Crystal; Symmetry; System; Functional; Calculated energy gap [eV]
RuSb₄; C222₁; -; HSE06; 0.8
CaPbTe₂; R3̄m; -; HSE06; 2.0
Li₄IrO₅; I4/m; -; r²SCAN; 0.6
Mg₃Ni₂In₂; R3̄m; -; BEEF-vdW; 0.0
Pd8AsTe2; C2/m; -; r²SCAN; 0.0
Hf₄AlPC₂; P6̄m2; keeping the Hf₄InPC₂ lattice; r2SCAN+SOC; 0.0
La2MoC2; P42/mnm; -; r²SCAN; 0.0
Y₆TeO₁₂; R3̄; -; HSE06; 4.8
C₄H₁₀N₄O₆; P2₁/c; -; HSE06; 4.9
Fr₂AuAsCl₆; Fm3̄m; -; HSE06; 0.8
Pd₂PtSi; Fmmm; -; HSE06; 0.0
Ni₁₂AlSi₃; P4/mmm; -; PBEsol; 0.0